DFT results

Calculations on Zn₃In₄ in No. 191 with DFT-r2SCAN yield a unscreened plasma energy of free electrons of 8.40 eV, a lowest plasmon of 11.17 eV, a plasmonic quality −ε1/ε2 at 633 nm of 1.8, a sunlight absorbed by an opaque piece of 13 %, a daylight through a 10 nm film of 12 % and a width of hyperbolic range of 0.00 eV.